Simulation summary

CdMg5Te2O12 (P1, triclinic)
functional: DFT-r2SCAN
hole effective mass in the heaviest direction: 13.45 mₑ
VB1–VB2 splitting at the VBM: 0.31 eV
minimum CB to CB+1 separation ΔE_min around the CBM: 1.79 eV
smallest energy separation to the next band among states near the valence band maximum: 0.05 eV
splitting between the spin-up and spin-down conduction band minima: 0.00 eV
energy separation between the VBM and the opposite-spin valence band edge: 0.00 eV

Zn2GeSiAs4 (I-4, tetragonal)
functional: r2SCAN+rVV10
hole effective mass in the heaviest direction: 0.37 mₑ
VB1–VB2 splitting at the VBM: 0.08 eV
minimum CB to CB+1 separation ΔE_min around the CBM: 0.56 eV
smallest energy separation to the next band among states near the valence band maximum: 0.01 eV